Computed values

Crystal  Space group  System  Method  Remark  Cleavage energy [J/m^2]
IrSnS4  P2/m  sheet, 2 layers  r2SCAN+D3(BJ)  -  0.30
Ge4Se3Te  P21/m  sheet, 1 layer  rev-vdW-DF2  -  0.43
titanium sulfide TiS5  Cmcm, #63  free-standing 2D crystal, 2L  MACE-MPA-0+D3(BJ) (machine-learned potential)  -  0.37
SnGeSSe  P21/m, #11  free-standing 2D crystal, 1-layer slab  rev-vdW-DF2  -  0.44
InSbSTe2  Pm, #6  free-standing 2D crystal, 1-layer slab  r2SCAN+D3(BJ)  -  0.32
gallium monosulfide (GaS)  C2/m, #12  free-standing 2D crystal, 1-layer slab  PET-OMat-S+D3(BJ) (machine-learned potential)  -  0.28
OsTlOCl4  C2/m  sheet, 1 layer  rVV10  -  0.35
SiSbSe3  R-3, #148  free-standing 2D crystal, 2L  r2SCAN+D3(BJ)-ATM+SOC  -  0.24
phosphonium bromide (PH4Br)  P4/nmm, #129  free-standing 2D crystal, 3L  rVV10  -  0.98
copper aluminum telluride (CuAlTe2)  Pm, #6  free-standing 2D crystal, 2L  HSE06+D3  doubtful  0.24
germanium monoselenide (GeSe)  R-3m, #166  free-standing 2D crystal, 4L  DFT (LDA)  -  0.18
In2Ga2S3Se  Cm, #8  free-standing 2D crystal, 1-layer slab  SevenNet-0+D3(BJ) (machine-learned potential)  -  0.29